Computed values

cubic Li17Sr6Si6 (Fm-3m) / r²SCAN / cell volume 2484 Å³ / number of atoms in the cell 116